[BLYP] cubic TiH₂: total magnetic moment = 0.00 μB/formula unit